## Ga₂Cu₄MnTi [P4/mmm]
DFT-r2SCAN results
closest Cu–Ga contact distance: 2.57 angstrom
closest Mn–Cu contact distance: 2.57 angstrom
closest Ti–Cu contact distance: 2.58 angstrom

## ZnCdMg₂Se₄ [I4̄2m]
r2SCAN+rVV10 results
density: 4.39 g/cm³
decomposition energy ΔEd (compound minus competing phases): 20 meV/atom
cohesive energy per atom: 3.29 eV per atom

## Ag5Sn [C2]
DFT-PBEsol results
polycrystalline P-wave velocity: 3.743 km/s
vt (polycrystal): 1.640 km/s
Debye characteristic temperature from elastic data: 212.0 K

## ordered Hg₀.₂₅Cd₀.₇₅Se [P4̄3m], interstitial H atom, in the growth regime where the defect forms most readily
r2SCAN+rVV10 with HSE06 band edges results
formation energy ΔEf with the Fermi level at the center of the bandgap: 1.08 eV

## SnBeAsP [I2₁2₁2₁]
DFT-r2SCAN results
energy separation ΔE to the next valence band: 0.08 eV

## AlPdMg₂ [P4/mmm]
SevenNet-0 (machine-learned potential) results
G_Hill: 30.94 GPa
Young's modulus E in the Hill approximation: 83.43 GPa
elastic constant C11: 117.9 GPa
elastic constant C12: 76.43 GPa
elastic constant C13: 79.78 GPa
elastic constant C33: 117.8 GPa

## Sr2Zn2Bi3 [C2/m]
r2SCAN+rVV10 results
Sr 4d PDOS at EF (states/eV/Sr atom): 0.017
Zn 3d PDOS at EF (states/eV/Zn atom): 0.001
Bi 6s PDOS at EF (states/eV/Bi atom): 0.002
Bi 6p PDOS at EF (states/eV/Bi atom): 0.051

## MgAg2Au [I-4m2]
DFT-r2SCAN results
R(450 nm): 63 %
R(550 nm): 83 %
R(633 nm): 92 %
R(650 nm): 92 %

## V₄MgO₉ [P4/n]
r2SCAN+U results
Neel temperature: 11 K
mean-field estimate of the ordering temperature: 23 K
Weiss constant θ: -5.9 K
magnon energy bandwidth: 19 meV
largest spin-wave velocity: 2.0 km/s

## PtS₂ [R3̄m]
r2SCAN+SOC results
remark: The undoped crystal's own electrons and holes change the coefficient by 10 μV/K or more up to 10¹⁸ per cm³ at 900 K, and the second set's often at heavier doping and lower temperature too. Those values hang on the gap, and on giving electrons and holes the same relaxation time. r2SCAN usually makes a gap too narrow. HSE06 gives these bands a gap of 1.77 eV
a-axis Seebeck coefficient αa (undoped, T = 600 K): -405 μV K⁻¹
a-axis Seebeck coefficient αa (undoped, T = 900 K): -284 μV K⁻¹
intrinsic c-axis thermopower at 600 K: -736 μV K⁻¹
intrinsic c-axis thermopower at 900 K: -561 μV K⁻¹

## ScGa2AlN4 [P-4m2], neutral Ga vacancy, 32-atom cell, from the pure elements
PET-OMat-S (machine-learned potential) results
remark: doubtful: the cell, or its vacuum, may be too small for this result
formation energy E_f: 6.3 eV

## Fm3̄m TbAs(100) covered by P6̄2m TaN(112̄0)
r2SCAN+rVV10 results
smallest cross-interface atomic separation: 2.53 angstrom